DFT results

1. Y$_2$Cu$_3$Ga$_5$ in Ibam: r2SCAN absorption cross section per unit volume of a small sphere in water from 400 to 700 nm 16 μm²/μm³, absorption cross section per unit volume of a small sphere in water from 700 to 1350 nm 6.7 μm²/μm³